Computed values

Q: What does r2SCAN+U give for ZnCo2O4 (space group Fd-3m, no. 227) (absolute temperature 300 K)?
A: The lattice component of thermal conductivity (κl) is 62 W/(m K), the κ_lat without phonon-isotope scattering is 65 W/(m K), the lattice thermal conductivity at a grain size of 100 nm is 23 W/(m K), the phonon thermal diffusivity is 21 mm²/s, the constant-volume heat capacity is 3.02 MJ/(m³ K) and the heat-capacity-weighted anharmonic phonon linewidth as a percentage of frequency is 0.31.

Task: estimate the r2SCAN+U result for CaMg14CoO16 (space group P4/mmm) (at 300 K).
Answer: κL,a 21 W/(m K), lattice thermal conductivity along the b axis 21 W/(m K) and LTC along the c-axis 20 W/(m K)

Task: estimate the r2SCAN+U result for pyrochlore FeF3 (absolute temperature 300 K).
Answer: lattice component of thermal conductivity (κl) 5.1 W/(m K), κ_lat without phonon-isotope scattering 5.1 W/(m K), lattice thermal conductivity at a grain size of 100 nm 3.6 W/(m K), phonon thermal diffusivity 2.6 mm²/s, constant-volume heat capacity 1.97 MJ/(m³ K) and heat-capacity-weighted anharmonic phonon linewidth as a percentage of frequency 2.7

Task: estimate the r2SCAN meta-GGA result for Na3MoO4Cl (space group P4/nmm) (at 300 K).
Answer: κL,a 1.3 W/(m K), lattice thermal conductivity along the b axis 1.3 W/(m K) and LTC along the c-axis 1.1 W/(m K)